When A15 W<sub>3</sub>Si is calculated with DFT (r2SCAN), the total magnetic moment per atom is 0.00 Bohr magnetons per atom.